Simulation summary

PET-OMat-S (machine-learned potential) predicts that trigonal Al₂InBAs₄ [P3m1] has a unit cell volume of 180.4 Å³, a number of formula units Z of 1 and a volume per atom of 22.55 Å³.